First-principles data

## zinc-blende CdSe [F4̄3m]
PBEsol, with HSE06's band energies results
acoustic-phonon contribution to the hole resistivity, to the nearest 5%: 10 %
momentum scattering time of holes: 26 fs
hole mobility along the highest-mobility axis (full matrix elements): 64 cm2/V·s
thermopower magnitude at a hole density of 10¹⁸ cm⁻³ from the same model: 480 μV K⁻¹
valence-band DOS mass m*_DOS based on HSE06 band energies: 1.05 m_e
hole mobility weighted by the density-of-states effective mass to the power 3/2: 69 cm2/V·s